compound & symmetry & system & functional & result \\
\hline
monoclinic AgInTe$_{2}$O$_{8}$ & C2/m & +3% biaxial strain in (001), no Poisson relaxation & r2SCAN & ΔE vs. the undeformed cell 10.04 meV/atom; direction-averaged in-plane stress σ$_{ip}$ (positive for tension) 3.210 GPa \\
Ta5Pd2 & I4/mmm & +0.8% biaxial strain in the (001) plane & EAM (force field) & ΔE vs. the undeformed cell 1.091 meV/atom; direction-averaged in-plane stress σ$_{ip}$ (positive for tension) 1.258 GPa \\
GaB$_{3}$N$_{2}$P$_{2}$ & - & two-dimensional structure, uniaxially strained in-plane by +1%, normal to a shortest lattice vector & PBEsol & ΔE vs. the undeformed cell 1.158 meV/atom; in-plane uniaxial stress (+ tensile, − compressive) 1.912 N/m \\
hexagonal NaLuO$_{2}$ & P6$_{3}$/mmc & [1$\bar{1}$00] axis strained by +2%, remaining dimensions unchanged & PBEsol & ΔE vs. the undeformed cell 3.852 meV/atom; axial stress under uniaxial loading (tensile positive) 4.616 GPa \\
orthorhombic B$_{2}$NP & Pmn2$_{1}$ & [010] axis strained by -2.25%, remaining dimensions unchanged & GFN1-xTB (tight binding) & ΔE vs. the undeformed cell 8.000 meV/atom; axial stress under uniaxial loading (tensile positive) -13.16 GPa \\
tetragonal Ag$_{2}$HgGeTe$_{4}$ & I$\bar{4}$ & +1.5% biaxial strain in (001), no Poisson relaxation & r2SCAN+D3(BJ)+SOC & ΔE vs. the undeformed cell 4.082 meV/atom; direction-averaged in-plane stress σ$_{ip}$ (positive for tension) 1.335 GPa \\
CaTiF6 & Fm-3m & -1% uniaxial strain along [110] & r2SCAN & ΔE vs. the undeformed cell 0.185 meV/atom; axial stress under uniaxial loading (tensile positive) -0.337 GPa \\
alpha-GeSe & Pnma & -0.5% uniaxial strain along [010] & rVV10 & ΔE vs. the undeformed cell 0.085 meV/atom; axial stress under uniaxial loading (tensile positive) -0.215 GPa \\
tetragonal Li$_{2}$LaAlO$_{4}$ & I$\bar{4}$2m & ε$_{biax}$ = +1.6% in the (110) plane & PBEsol & ΔE vs. the undeformed cell 2.868 meV/atom; direction-averaged in-plane stress σ$_{ip}$ (positive for tension) 2.509 GPa \\
M'-YTaO$_{4}$ & P2/c & shear strain of +3.6% between the [100] and [010] directions & PBEsol & ΔE vs. the undeformed cell 3.563 meV/atom; stress in shear 2.616 GPa \\
perovskite KNiF3 & Pm-3m & +0.75% biaxial strain in the (001) plane & SevenNet-l3i5 (machine-learned potential) & ΔE vs. the undeformed cell 0.712 meV/atom; direction-averaged in-plane stress σ$_{ip}$ (positive for tension) 1.111 GPa \\
hexagonal LiVTe$_{2}$ & P6$_{3}$/mmc & +2% biaxial strain in (0001), no Poisson relaxation & MS2 & ΔE vs. the undeformed cell 6.696 meV/atom; direction-averaged in-plane stress σ$_{ip}$ (positive for tension) 2.585 GPa \\